DFT results

Task: estimate the r2SCAN result for Fe4VY (F-43m).
Answer: interband ε2 (3 eV) 13 and interband ε2 (5 eV) 6.7